Simulation summary

Q: What does PET-OMat-S (machine-learned potential) give for RhIr3 (P-6m2)?
A: The unit cell volume is 57.78 Å³, the number of formula units Z is 1 and the volume per atom is 14.44 Å³.

Q: What does r²SCAN+rVV10 give for Ir2Nb (P4/mcc)?
A: The unit cell volume (Z = 10) is 476.7 Å³.

Q: What does rSCAN give for Al3V4 (I4/mmm)?
A: The unit cell volume (Z = 2) is 198.4 Å³.

Q: What does r²SCAN+rVV10 give for Ga2InTe4 (P-42m)?
A: The unit cell volume (Z = 1) is 230.0 Å³.

Task: estimate the SevenNet-l3i5 (machine-learned potential) result for FeCo3Sc2 (P6_3/mmc).
Answer: unit cell volume (12 atoms) 164.0 Å³

Task: estimate the r2SCAN result for ZnMn2N3 (R3m).
Answer: unit cell volume (hexagonal axes, 18 atoms) 174.4 Å³

Task: estimate the r2SCAN result for TiRaO3 (Cmc2_1).
Answer: unit cell volume 389.4 Å³ and number of atoms in the cell 20

Q: What does r²SCAN+U give for CrY3O6 (R3)?
A: The unit cell volume (hexagonal axes, Z = 3) is 392.7 Å³ and the volume per atom is 13.09 Å³.

Q: What does OFR2 give for PdGeSi (I4mm)?
A: The unit cell volume (Z = 2) is 93.97 Å³.

Task: estimate the PBEsol result for Sc6Ga3YN10 (Pm).
Answer: unit cell volume (20 atoms) 222.3 Å³ and volume per atom 11.11 Å³

Q: What does r²SCAN+rVV10 give for Cs3MnCl5 (I4/mcm)?
A: The unit cell volume (36 atoms) is 1211 Å³.

Task: estimate the r2SCAN result for AuSrAs2 (Cmcm).
Answer: unit cell volume 377.9 Å³ and number of formula units Z 4